Computed values

## zinc-blende magnesium selenide
DFT-HSE06 results
calculated band gap: 3.7 eV
expt.: band gap 4.0 eV (zincblende)